Sr2ScPt3Ge4 (P-4m2) by DFT (r2SCAN) → unsigned quadrupole coupling constant (QCC) of Sc 4.82 MHz, highest ν_NQR(Sc) 1.03 MHz
SnAgZrMg (Pmmm, #47) by DFT (r2SCAN) → unsigned quadrupole coupling constant (QCC) of Zr 5.93 MHz, highest ν_NQR(Zr) 1.73 MHz, principal EFG component Vzz at the Ag site 7.56 ×10²¹ V/m², EFG asymmetry parameter η at the Ag site 0.65, principal EFG component Vzz at the Sn site 22.2 ×10²¹ V/m², EFG asymmetry parameter η at the Sn site 0.16
Al₂Pt₂PdLa (P3̄m1, #164) by DFT (r2SCAN) → unsigned quadrupole coupling constant (QCC) of Al 7.99 MHz, highest ν_NQR(Al) 2.40 MHz
MnMgP (Pnma, #62) by DFT (r2SCAN) → unsigned quadrupole coupling constant (QCC) of Mn 15.8 MHz, highest ν_NQR(Mn) 4.60 MHz, principal EFG component Vzz at the P site 1.66 ×10²¹ V/m², EFG asymmetry parameter η at the P site 0.11
AlIr₂ZrLa (I4̄m2, #119) by DFT (r2SCAN) → unsigned quadrupole coupling constant (QCC) of Zr 26.3 MHz, highest ν_NQR(Zr) 7.89 MHz, principal EFG component Vzz at the Al site 0.25 ×10²¹ V/m², EFG asymmetry parameter η at the Al site 0.00, unsigned quadrupole coupling constant (QCC) of Al 0.892 MHz, highest ν_NQR(Al) 0.268 MHz
K2AgTaS4 (Fddd) by r2SCAN+rVV10 → unsigned quadrupole coupling constant (QCC) of S 8.79 MHz, highest ν_NQR(S) 4.42 MHz
C16H28N2O16S2 (P-1) by r2SCAN+rVV10 → unsigned quadrupole coupling constant (QCC) of S 2.56 MHz, highest ν_NQR(S) 1.37 MHz
BiPd₈Mg₂ (Immm, #71) by DFT (r2SCAN) → unsigned quadrupole coupling constant (QCC) of Bi 234 MHz, highest ν_NQR(Bi) 38.0 MHz